Task: estimate the DFT-PBEsol result for SrCaSn2Te4 [P2/m].
Answer: unit-cell volume 262.3 Å³ and number of formula units Z 1

Q: What does DFT-r2SCAN give for monoclinic Li2GeO3 [C2/m, #12]?
A: The unit-cell volume (Z = 4) is 200.9 Å³.

Task: estimate the PET-OMat-S (machine-learned potential) result for rhombohedral Ni4CaO8 [R-3m, #166].
Answer: unit-cell volume (hexagonal axes) 473.0 Å³, number of atoms in the cell 39 and volume per atom 12.13 Å³

Q: What does SevenNet-0 (machine-learned potential) give for monoclinic Bi2RbCsF8 [P2/m, #10]?
A: The unit-cell volume is 235.2 Å³ and the number of formula units Z is 1.

Q: What does PBE+D3(BJ) give for Janus SnSSe [P3m1]?
A: The unit-cell volume (3 atoms) is 72.07 Å³ and the volume per atom is 24.02 Å³.

Task: estimate the r2SCAN+U result for cubic perovskite MnTlCl3.
Answer: unit-cell volume (Z = 1) 127.1 Å³ and volume per atom 25.42 Å³

Q: What does DFT-r2SCAN give for ScTaN [P4/nmm]?
A: The unit-cell volume (Z = 12) is 493.6 Å³.

Q: What does DFT (LDA) give for orthorhombic Cu3Pt [Pmmm, #47]?
A: The unit-cell volume (4 atoms) is 47.79 Å³.